DFT results

With PBE+D3(BJ), we obtain for monoclinic TiReS2Se2 [No. 6] a cell volume V of 226.3 Å³ and a number of formula units Z of 2.
Calculations on rhombohedral LiAl2NbO6 (lithium aluminum niobium oxide) [No. 146] with PBEsol yield a volume of the conventional unit cell (hexagonal axes) of 283.9 Å³ and a number of formula units Z of 3.
With PBEsol, we obtain for orthorhombic La-Pd-Cu compound La2PdCu [No. 38] a unit cell volume (Z = 2) of 194.5 Å³.
Calculations on cubic Hg6SnP4Cl6 [No. 198] with r²SCAN yield a unit cell volume (68 atoms) of 1716 Å³ and a volume per atom of 25.23 Å³.
Calculations on Li17MnHfTa17O36 [Cm] with r²SCAN yield a unit cell volume (144 atoms) of 1381 Å³.
With r²SCAN+U, we obtain for BiCrO3 [P21/c] a unit cell volume of 250.6 Å³ and a number of formula units Z of 4.
Calculations on Sr2LiAuO4 [P4/mmm] with LDA yield a unit-cell volume (Z = 1) of 105.8 Å³.
With r²SCAN+D3(BJ)+SOC, we obtain for trigonal Ti3VC2As2 [No. 156] a cell volume V of 101.1 Å³ and a number of formula units Z of 1.
Calculations on rutile GeO2 [P42/mnm] with HSE06 yield a unit cell volume of 55.62 Å³ and a number of formula units Z of 2.
With r²SCAN, we obtain for ferroelectric LiNbO3 [R3c] a cell volume V (hexagonal axes) of 317.4 Å³ and a number of atoms in the cell of 30.
With LDA, we obtain for BiAlO3 [R-3c] a volume of the conventional unit cell (hexagonal axes) of 314.3 Å³, a number of formula units Z of 6 and a volume per atom of 10.48 Å³.
With CHGNet 0.3.0 (machine-learned potential), we obtain for rhombohedral La2FeGaO6 (lanthanum iron gallium oxide) [No. 148] a volume of the conventional unit cell (hexagonal axes) of 370.0 Å³ and a number of formula units Z of 3.
With LDA, we obtain for monoclinic BaMgZnGa2N4 [No. 10] a unit cell volume of 228.1 Å³, a number of formula units Z of 2 and a volume per atom of 12.67 Å³.
Calculations on In2NpCl4F2 [C2/m] with r²SCAN+rVV10 yield a volume of the conventional unit cell (Z = 2) of 452.3 Å³ and a volume per atom of 25.13 Å³.
With r²SCAN+rVV10, we obtain for MgCoCuZn2As3 [P-3m1] a unit cell volume (16 atoms) of 285.1 Å³.
Calculations on monoclinic WHfS2Se2 [No. 6] with PBE+D3(BJ) yield a volume of the unit cell (Z = 2) of 246.1 Å³.
With PET-OMAD-S (machine-learned potential), we obtain for ZrWC2 [P-6m2] a unit-cell volume (Z = 1) of 46.32 Å³ and a volume per atom of 11.58 Å³.
With r²SCAN, we obtain for monoclinic TlOsTaO6 (thallium osmium tantalum oxide) [No. 8] a unit cell volume of 1099 Å³ and a number of formula units Z of 8.
With r²SCAN, we obtain for hexagonal Sc-Au-In compound ScAuIn [No. 189] a volume of the unit cell (9 atoms) of 183.6 Å³.
Calculations on MnFe8Pt2Pd [Amm2] with r²SCAN (remark: not the ground state) yield a volume of the unit cell of 319.6 Å³ and a number of formula units Z of 2.
With PBE, we obtain for cubic Mg2AgGe (magnesium silver germanide) [No. 216] a unit cell volume (Z = 4) of 313.0 Å³.
With PBE, we obtain for triclinic Na3Mn2Si2O8 [No. 1] a cell volume (Z = 1) of 209.2 Å³.
Calculations on Ti3W2B4C4 [R-3m] with PBEsol yield a unit cell volume (hexagonal axes) of 357.2 Å³, a number of formula units Z of 3 and a volume per atom of 9.160 Å³.
With r²SCAN, we obtain for monoclinic Hf6C5N [No. 12] a conventional cell volume of 296.4 Å³ and a number of atoms in the cell of 24.
Calculations on rhombohedral La2LuAlO6 (lanthanum lutetium aluminum oxide) [No. 146] with MACE-MPA-0 (machine-learned potential) yield a conventional cell volume (hexagonal axes, Z = 3) of 420.8 Å³.
Calculations on KLi2F3 [I4/mmm] with HSE06 yield a conventional cell volume of 139.6 Å³, a number of formula units Z of 2 and a volume per atom of 11.63 Å³.
Calculations on TaNi6In [P4/mmm] with HSE06 yield a unit cell volume of 97.99 Å³ and a number of atoms in the cell of 8.
With optB88-vdW, we obtain for monoclinic NbTiWSi6 (niobium titanium tungsten silicide) [No. 3] a volume of the conventional unit cell (Z = 1) of 129.2 Å³ and a volume per atom of 14.35 Å³.
With r²SCAN, we obtain for tetragonal Ta-Ir-Al compound Ta3Ir4Al [No. 123] a conventional cell volume of 121.8 Å³ and a number of formula units Z of 1.
Calculations on rhombohedral RbGdO2 (rubidium gadolinium oxide) [No. 166] with PBEsol yield a unit cell volume (hexagonal axes, Z = 3) of 207.5 Å³.
Calculations on trigonal In3AlGa2Sb6 (indium aluminum gallium antimonide) [No. 157] with r²SCAN yield a unit-cell volume (12 atoms) of 385.1 Å³ and a volume per atom of 32.09 Å³.
Calculations on orthorhombic Ni-Pd-In-Sn compound Ni3Pd3InSn [No. 25] with PET-OMat-S (machine-learned potential) yield a unit cell volume of 128.8 Å³, a number of atoms in the cell of 8 and a volume per atom of 16.10 Å³.